First-principles data

Formula & Space group & Method & Result \\
\hline
F-43m ScPtSb(110) on F-43m ZnSe(110) & - & r2SCAN+rVV10 & work per unit area to separate the interface into two free surfaces 0.93 J/m^2; shortest distance across the interface 2.43 Å; interface dipole Δ -0.40 eV \\
MoReS$_4$ & P-6m2 & r2SCAN+rVV10 & lattice parameter a 3.202 Å; c 12.21 Å; theoretical density 6.283 g cm⁻³; ⟨d$_{NN}$⟩ 2.401 Å; smallest first-neighbour distance of sulfur 2.390 Å; longest S–X distance (X = first-shell neighbor) 2.412 Å \\